Compound & Symmetry & Functional & Result \\
\hline
tetragonal B2PSb & I-42d, No. 122 & DFT-r2SCAN & cell volume (Z = 4) 232.0 Å³; volume per atom 14.50 Å³ \\
orthorhombic Sr3PtP4 & Immm, No. 71 & DFT-r2SCAN & cell volume (16 atoms) 390.1 Å³ \\
trigonal Fe5Ge & P-3m1, No. 164 & PET-OMat-S (machine-learned potential) & cell volume 70.16 Å³; number of atoms in the cell 6 \\
Rb2N2Cl & C2/m & r²SCAN+rVV10 & cell volume 269.0 Å³; number of formula units Z 2 \\
tetragonal SiO2 & I-42d, No. 122 & r²SCAN+D3(BJ) & cell volume (Z = 4) 173.6 Å³; volume per atom 14.47 Å³ \\
bcc Ta & - & PBE+D3(BJ)-ATM+SOC & cell volume (2 atoms) 35.71 Å³ \\
auricupride (AuCu3) & - & DFT-PBEsol & cell volume 51.94 Å³; number of formula units Z 1 \\
BaSrTe2 & P4/mmm & MS0 & cell volume (4 atoms) 165.5 Å³ \\